Computed values

monoclinic Ca<sub>3</sub>AlN<sub>3</sub> [P2<sub>1</sub>/c], temperature: 300, grain: 20 by Boltzmann equation in PET-MAD, on a structure that the potential relaxed and DFT didn't => mean phonon thermal conductivity κ<sub>ph</sub> at 300 K and 20 nm grain size from the Boltzmann transport equation with a machine-learned interatomic potential 2.03 W m⁻¹ K⁻¹